Calculated properties

1. A15 niobium-germanium, [110] axis strained uniaxially by -0.75%: r2SCAN+SOC density of electronic states g(E) within roughly 0.2 eV on either side of the Fermi level 1.279 states/eV per atom, strain energy E_s -0.817 meV per atom, uniaxial normal stress (compression negative) -0.367 GPa
2. Ga3AsBi2 in No. 123, in the Ga3PBi2 lattice: HSE06 hybrid DFT density of electronic states g(E) within roughly 0.2 eV on either side of the Fermi level 0.421 states/eV per atom
3. CaIn2As in No. 123: HLE17 density of electronic states g(E) within roughly 0.2 eV on either side of the Fermi level 0.350 states/eV per atom, average electron speed at the Fermi level 8.021 10⁵ m/s
4. AgPdAu6 in I4/mmm: DFT (PBEsol) (remark: doubtful) density of electronic states g(E) within roughly 0.2 eV on either side of the Fermi level 0.325 states/eV per atom
5. PdAg2Sn4 in C2/m: OFR2 density of electronic states g(E) within roughly 0.2 eV on either side of the Fermi level 0.360 states/eV per atom
6. La4Ga2Al in No. 166: HSE06 hybrid DFT density of electronic states g(E) within roughly 0.2 eV on either side of the Fermi level 0.882 states/eV per atom
7. HfSi in P63/mmc: r2SCAN meta-GGA density of electronic states g(E) within roughly 0.2 eV on either side of the Fermi level 0.157 states/eV per atom, average electron speed at the Fermi level 4.777 10⁵ m/s, G_Hill 23.43 GPa, Young's modulus (Voigt–Reuss–Hill average) 64.92 GPa, energy per atom referenced to the Pnma structure 651.6 meV per atom, Poisson's ratio from the Hill-averaged bulk and shear moduli 0.385
8. Nb2MoCo in No. 123, [001] axis strained uniaxially by +3.6%: DFT (PBEsol) density of electronic states g(E) within roughly 0.2 eV on either side of the Fermi level 0.912 states/eV per atom, average electron speed at the Fermi level 2.952 10⁵ m/s, spin polarization near the Fermi level 17.38 %, largest on-site spin moment 0.997 μB, strain energy E_s 14.49 meV per atom, uniaxial normal stress (compression negative) 8.176 GPa